DFT results

Calculations on tetragonal EuCu2Si2 [I4/mmm, tetragonal] (at 16 GPa) with DFT-r2SCAN yield a net moment of 1.33 μB per atom. With DFT-HSE06, we obtain for tetragonal InAlSe2 [I4/mcm, tetragonal] a computed band gap of 0.00 eV. Calculations on TiCu3Au [Cm] (start: r²SCAN) with G₀W₀@r2SCAN yield a lifetime of electrons at 2 eV by G0W0 of 2.3 fs, an inelastic mean free path of electrons at 2 eV by G0W0 of 1.1 nm, a lifetime of holes at 2 eV by G0W0 of 12.3 fs, an inelastic mean free path of holes at 2 eV by G0W0 of 4.1 nm and an inelastic mean free path of electrons at 5 eV by G0W0 of 0.7 nm. With r2SCAN+rVV10, we obtain for amorphous Sn58Zn27W15 oxide (remark: a learned potential made the glass) a harmonic heat capacity (500 K) of 0.443 J/(g K) and a harmonic heat capacity (600 K) of 0.458 J/(g K). With DFT-r2SCAN, we obtain for the trigonal Ba3Y2WO9(10-10) surface [P-3m1, trigonal] (a half layer of O termination above BaY) a computed gap at face of 2.83 eV. With DFT-r2SCAN, we obtain for the A15 niobium-tin(110) surface [Pm-3n, cubic] (a half layer of Sn termination above Nb) an outer atoms move out from slab middle (Sn) of -0.04 Å. With DFT-r2SCAN, we obtain for orthorhombic LaAu2In4 [Pnma, orthorhombic] (remark: metallic, and in good metals electrons carry most of the heat) a bulk over shear modulus of 2.46, a longitudinal sound speed of 3.45 km/s, a transverse sound speed of 1.77 km/s, a mean sound speed of 1.98 km/s, a Debye temperature of 206 K and a minimum lattice thermal conductivity of 0.47 W/(m K). Calculations on orthorhombic Sc6Cu5Si [Cmmm, orthorhombic] with DFT-r2SCAN yield an interband ε2 (0.5 eV) of 81, an interband ε2 (0.75 eV) of 31, an interband ε2 (1 eV) of 16, an interband ε2 (1.25 eV) of 14, an interband ε2 (1.5 eV) of 13 and an interband ε2 (2 eV) of 11. Calculations on Ba2CuIrO6 [I4/m] with DFT-r2SCAN yield an energy of formation of -1.79 eV per atom. Calculations on hexagonal RbSrCO3F [P-6m2, hexagonal] (+1% biaxial strain in the (10-10) plane) with DFT-r2SCAN (remark: without LO-TO splitting) yield a top optical phonon of 1447 cm⁻¹. With DFT-r2SCAN, we obtain for rhombohedral GaBPAs [R3m, rhombohedral] (+1.2% biaxial strain in the (0001) plane) (remark: without LO-TO splitting) a top optical phonon of 713 cm⁻¹. Calculations on tetragonal CuIn8 [I4/mmm, tetragonal] with DFT-r2SCAN yield a mean Bader basin volume (Cu) of 18.5 Å³ and a mean Bader basin volume (In) of 24.8 Å³. With DFT-r2SCAN, we obtain for the tetragonal TiGeO4(100) surface [I41md, tetragonal] a surface energy of 0.73 J/m². Calculations on magnesium at the indium position (MgIn) in tetragonal In2AlP3 [I-4m2, tetragonal] with a hydrogen-like model (on r2SCAN's band mass) (remark: a hydrogen-like estimate) yield a defect's acceptor level, above the valence-band top of 0.05 eV and a defect's deepest level, from the nearer band edge of 0.05 eV. Calculations on Se on Hg's site in HgZnSe2 [I-42d] with r2SCAN+rVV10 with HSE06 band edges (remark: further charges may be stable) yield a zero phonon line (electron capture at charge +1) of 0.71 eV, a relaxation energy (electron capture at charge +1) of 0.43 eV, a mean phonon energy (electron capture at charge +1) of 19 meV, a lower bound on the Huang Rhys factor (electron capture at charge +1) of 22.4 and a classical barrier to nonradiative capture (electron capture at charge +1) of 0.05 eV. With PET-MAD-S 1.6 (machine-learned potential), we obtain for hexagonal ZrTaNb4N6 [P-6m2, hexagonal] a lowest optical phonon at the zone centre (negative if imaginary) of 74.84 cm⁻¹.